| Compound | Space group | Theory | Remark | Result |
|---|---|---|---|---|
| cubic Ni2In2O7 | Fd-3m | B3LYP | - | total spin moment 0.00 μB/formula unit |
| trigonal MnBiSbO6 | P312 | HSE | other calculations of this phase find no net moment | net magnetic moment 5.00 μB/formula unit |
| orthorhombic K2CoTiO4 | Pmm2 | GGA-PBE | doubtful | M_tot per f.u. 0.25 μ_B |
| MnAg3 | P4/mmm | r²SCAN | - | total magnetic moment 0.00 μB per formula unit |